Ti3CSe (Cmcm) by r²SCAN => r2SCAN square-wire resistivity ρ (w = 8 nm, T = 300 K, any SOC correction included) 69.7 micro-ohm cm, Drude momentum relaxation time of electrons at room temperature in r2SCAN, with any spin-orbit coupling correction included 12.9 fs, r2SCAN Ziman electron-phonon resistivity at 77 K, SOC-corrected where applicable 6.28 micro-ohm cm, plasma energy ħω_p (r2SCAN) 2.47 eV, (1/ρ)(dρ/dT) of the phonon-limited resistivity at room temperature in r2SCAN with any SOC correction 0.409 % per K, resistivity along the most resistive direction divided by that along the least resistive (r²SCAN, any spin-orbit correction included) 1.86
CoMnV4O12 (P1) by r²SCAN+U => second-order elastic constant C11 111 GPa, second-order elastic constant C12 41.1 GPa, second-order elastic constant C13 40.4 GPa, second-order elastic constant C22 103 GPa, second-order elastic constant C23 27.7 GPa, second-order elastic constant C33 102 GPa
YBi2O4Cl (P4/mmm) by r²SCAN+SOC => valence-band spin splitting Δv 0.00 meV, valence-band linear Rashba/Dresselhaus spin-splitting coefficient 0.00 eV Å, spin-splitting energy ΔE (CB) 0.00 meV, SOC-induced spin-splitting parameter α (conduction band) 0.00 eV Å
KCoCrF6 (P-1) by r²SCAN+U => heat of formation -2.84 eV atom⁻¹
marcasite-type OsAs2 by LDA => heat of formation -0.25 eV atom⁻¹
Cs2MnSnSe4 (Fddd) by r²SCAN+rVV10 => magnitude of the Mn quadrupole coupling constant 4.96 MHz, highest ν_NQR(Mn) 1.39 MHz, main component Vzz of the EFG tensor at Sn -1.35 ×10²¹ V/m², electric field gradient asymmetry η at the tin nucleus 0.74, main component Vzz of the EFG tensor at Se 29.7 ×10²¹ V/m², electric field gradient asymmetry η at the selenium nucleus 0.39
BaMg3Te4 (Pm-3m) by r²SCAN => volume 32.0 Å³ per atom
Ti2ZnN (Cmcm) by SevenNet-l3i5 (machine-learned potential) => heat of formation -1.12 eV atom⁻¹
LiBeSb (P4/nmm) by HSE06 => calculated energy gap 1.07 eV
L12 CoPt3 by BLYP => Co spin magnetic moment ms 2.12 μ_B, Pt spin magnetic moment ms 0.11 μ_B; vs expt.: ordered moment = 1.64 μB (Cu3Au type, for Co, atomically ordered), ordered moment = 0.26 μB (L1_2 ordered, for Pt, bulk, chemically ordered, polarized neutron scattering)
NiIn2 (Fm-3m), (001) plane strained biaxially by +2%, remaining dimensions unchanged by SevenNet-l3i5 (machine-learned potential) (remark: without LO-TO splitting) => highest Γ-point phonon frequency 120 cm^-1
Li2CoGeO4 (Pc) by r²SCAN+U => energy offset ΔE to the next same-spin valence band 0.00 eV